{"compound": "Zn2Ba3As2P2", "space_group": "C2/m", "method": "r2SCAN+rVV10", "unit cell volume (18 atoms) [Å³]": 479.2}
{"compound": "Cd7MgSSe7", "space_group": "P3m1", "method": "mBEEF", "unit cell volume (16 atoms) [Å³]": 456.0}